Simulation summary

Sc3Cu2Hg in P4/mmm was studied in DFT-r2SCAN, where its unit cell volume (6 atoms) equals 110.4 Å³ and its volume per atom equals 18.41 Å³. SrBeGe in P4/nmm was studied in DFT-r2SCAN, where its cell volume equals 127.7 Å³, its number of atoms in the cell equals 6 and its volume per atom equals 21.28 Å³. Co2Ga3 in I4/mmm was studied in DFT-r2SCAN, where its volume of the conventional unit cell (Z = 12) equals 834.6 Å³. Yb8CoBi3N3 in P4/mmm was studied in r2SCAN+rVV10, where its unit cell volume (15 atoms) equals 312.1 Å³. Within MS2, RbCl in P63/mmc is found to have a volume of the unit cell of 179.1 Å³ and a number of atoms in the cell of 4. Within DFT-r2SCAN, Dy3Co3Cu in Cmcm is found to have a conventional cell volume of 513.5 Å³ and a number of formula units Z of 4. rutile WO2 in P42/mnm was studied in DFT-PBE, where its volume of the conventional unit cell (6 atoms) equals 67.40 Å³. Within vdW-DF3-opt2, AlBNP in P3m1 is found to have a unit cell volume (Z = 1) of 46.23 Å³. Li29MgZnO(CN2)15(NH2) in Cm was studied in r2SCAN+rVV10, where its unit cell volume equals 1862 Å³ and its number of formula units Z equals 2. Within r2SCAN+rVV10, BiF5 in C2/c is found to have a volume of the conventional unit cell (24 atoms) of 341.3 Å³. Within DFT-r2SCAN, BaHfV2O8 in P-3m1 is found to have a cell volume (12 atoms) of 198.5 Å³ and a volume per atom of 16.54 Å³. LiSbOSe in R3m was studied in WC, where its cell volume V (hexagonal axes, 12 atoms) equals 208.6 Å³. Within vdW-DF2, CaY2S3O in Cm is found to have a volume of the conventional unit cell of 337.4 Å³ and a number of atoms in the cell of 14. Within DFT-HSE06, RuIr2Si2 in P-3m1 is found to have a volume of the unit cell (Z = 1) of 69.07 Å³. V5Mo in P-3m1 was studied in HISS (remark: doubtful: it relaxed to a cell whose proportions differ from the given one's by over 8%), where its volume of the unit cell equals 79.82 Å³, its number of formula units Z equals 1 and its volume per atom equals 13.30 Å³. Be2ZnSSe2 in Cmc21 was studied in DFT-HSE06, where its volume of the conventional unit cell equals 429.2 Å³ and its number of atoms in the cell equals 24. In2PSb in R3m was studied in r2SCAN+SOC, where its unit-cell volume (hexagonal axes, 12 atoms) equals 363.5 Å³. CsKLi2Te2 in P-3m1 was studied in DFT (LDA), where its cell volume equals 182.5 Å³, its number of formula units Z equals 1 and its volume per atom equals 30.42 Å³. Bi4Sb2Se9 in Cm was studied in r2SCAN+D3(BJ), where its unit cell volume (Z = 2) equals 851.3 Å³ and its volume per atom equals 28.38 Å³. Within DFT-r2SCAN, Ca3La7Ce3N13 in Cm is found to have a cell volume of 902.2 Å³ and a number of formula units Z of 2. Within DFT-r2SCAN, Li3CuF6 in R-3 is found to have a unit cell volume (hexagonal axes) of 598.8 Å³ and a number of atoms in the cell of 60. HfPt5Si in P4/mmm was studied in DFT-r2SCAN, where its volume of the unit cell equals 110.6 Å³ and its number of atoms in the cell equals 7. Within B3LYP, PbZr2O6 in P-31m is found to have a unit cell volume of 119.8 Å³, a number of formula units Z of 1 and a volume per atom of 13.31 Å³. Mg2ZnGa in P21/m was studied in DFT-r2SCAN, where its unit cell volume (8 atoms) equals 147.3 Å³. Within DFT-r2SCAN, BeCd3S2Se2 in R3m is found to have a volume of the unit cell (hexagonal axes) of 580.1 Å³, a number of formula units Z of 3 and a volume per atom of 24.17 Å³. Within PET-MAD-S 1.6 (machine-learned potential), TiIr2Sn in I4/mmm is found to have a cell volume V of 126.3 Å³ and a number of formula units Z of 2. Within r2SCAN+U, Rb2FeCl4 in I4/mmm is found to have a volume of the unit cell (14 atoms) of 405.9 Å³. MoCoNiSi3 in Pm was studied in MACE-MPA-0 (machine-learned potential), where its unit cell volume equals 165.6 Å³ and its number of atoms in the cell equals 12. Within DFT-r2SCAN, chalcopyrite CuBSe2 is found to have a volume of the unit cell of 270.2 Å³, a number of atoms in the cell of 16 and a volume per atom of 16.89 Å³. Cu2InAlSeS3 in P1 was studied in DFT-r2SCAN, where its unit-cell volume equals 164.2 Å³, its number of formula units Z equals 1 and its volume per atom equals 20.52 Å³. Within r2SCAN+rVV10, AgGa4P3Se2 in P1 is found to have a cell volume (Z = 2) of 434.2 Å³ and a volume per atom of 21.71 Å³. Within DFT-r2SCAN, ThGe2 in Cmcm is found to have a cell volume V of 283.0 Å³ and a number of atoms in the cell of 12.